When CoNiCu3 (Imm2) is calculated with PET-OMat-S (machine-learned potential), the shear modulus (Hill average) is 63.92 GPa, the Young's modulus (Hill average) is 169.8 GPa, the Poisson's ratio (Hill average) is 0.329, the longitudinal speed of sound in a polycrystal is 5.276 km/s, the transverse speed of sound in a polycrystal is 2.666 km/s and the elastic Debye temperature is 395.6 K. When Sc3Ru2Fe (P4/mmm) is calculated with MACE-MPA-0 (machine-learned potential), the shear modulus (Hill average) is 51.38 GPa, the Young's modulus (Hill average) is 134.4 GPa, the elastic constant C11 is 221.8 GPa, the elastic constant C12 is 65.82 GPa, the elastic constant C13 is 68.64 GPa and the elastic constant C33 is 200.8 GPa. We ran SevenNet-l3i5 (machine-learned potential) on HgZn2SSe2 (I-4m2) and found that its shear modulus (Hill average) is 17.96 GPa, its Young's modulus (Hill average) is 48.51 GPa, its elastic constant C11 is 82.32 GPa, its elastic constant C12 is 31.40 GPa, its elastic constant C13 is 46.70 GPa and its elastic constant C33 is 72.16 GPa. We ran MACE-MPA-0+D3(BJ) (machine-learned potential) on yttrium(III) bromide (YBr3) (R-3) and found that its shear modulus (Hill average) is 6.39 GPa, its Young's modulus (Hill average) is 16.21 GPa, its elastic constant C11 is 23.20 GPa, its elastic constant C12 is 9.49 GPa, its elastic constant C13 is 4.52 GPa and its elastic constant C33 is 22.10 GPa. When SnGeSi4N8 (Pm) is calculated with PET-MAD-S 1.6+D3(BJ) (machine-learned potential), the shear modulus (Hill average) is 90.95 GPa, the Young's modulus (Hill average) is 234.5 GPa, the Poisson's ratio (Hill average) is 0.289, the Vickers hardness (empirical estimate) is 13.73 GPa, the longitudinal speed of sound in a polycrystal is 8.460 km/s and the transverse speed of sound in a polycrystal is 4.606 km/s. We ran SevenNet-0 (machine-learned potential) on CaPdMnGe2 (I-4m2) and found that its shear modulus (Hill average) is 18.69 GPa, its Young's modulus (Hill average) is 51.36 GPa, its elastic constant C11 is 87.89 GPa, its elastic constant C12 is 48.97 GPa, its elastic constant C13 is 60.35 GPa and its elastic constant C33 is 106.5 GPa. When KTO (KTaO3) (R-3) is calculated with PET-OMAD-S (machine-learned potential), the shear modulus (Hill average) is 32.37 GPa, the Young's modulus (Hill average) is 84.85 GPa, the energy relative to the Pm-3m structure is 48.71 meV/atom, the Poisson's ratio (Hill average) is 0.311, the longitudinal speed of sound in a polycrystal is 4.470 km/s and the transverse speed of sound in a polycrystal is 2.343 km/s. When KTaO3 (Pm-3m) is measured, the shear modulus is 124 GPa, the Young's modulus is 316 GPa and the Poisson's ratio is 0.27. We ran MACE-MPA-0 (machine-learned potential) on Zr4In2BN (P-3m1) and found that its shear modulus (Hill average) is 54.32 GPa, its Young's modulus (Hill average) is 140.7 GPa, its elastic constant C11 is 181.5 GPa, its elastic constant C12 is 80.82 GPa, its elastic constant C13 is 78.85 GPa and its elastic constant C33 is 188.1 GPa. When IrRh2Fe3Pt2 (Fmmm) is calculated with MACE-MPA-0 (machine-learned potential), the shear modulus (Hill average) is 112.1 GPa, the Young's modulus (Hill average) is 289.2 GPa, the Poisson's ratio (Hill average) is 0.290, the longitudinal speed of sound in a polycrystal is 5.192 km/s, the transverse speed of sound in a polycrystal is 2.824 km/s and the elastic Debye temperature is 388.1 K. When NbIr2Ga (I4/mmm) is calculated with MACE-MPA-0 (machine-learned potential), the shear modulus (Hill average) is 97.64 GPa, the Young's modulus (Hill average) is 258.7 GPa, the elastic constant C11 is 344.4 GPa, the elastic constant C12 is 215.2 GPa, the elastic constant C13 is 184.9 GPa and the elastic constant C33 is 352.9 GPa. We ran PET-OMat-S (machine-learned potential) on Ca2Ag (I4/mcm) and found that its shear modulus (Hill average) is 13.15 GPa, its Young's modulus (Hill average) is 34.23 GPa, its elastic constant C11 is 45.24 GPa, its elastic constant C12 is 20.69 GPa, its elastic constant C13 is 19.34 GPa and its elastic constant C33 is 49.69 GPa. We ran PET-MAD-S 1.6 (machine-learned potential) on SrCaO4 (C2) and found that its shear modulus (Hill average) is 39.03 GPa, its Young's modulus (Hill average) is 101.5 GPa, its Poisson's ratio (Hill average) is 0.300, its longitudinal speed of sound in a polycrystal is 5.974 km/s, its transverse speed of sound in a polycrystal is 3.195 km/s and its elastic Debye temperature is 442.1 K.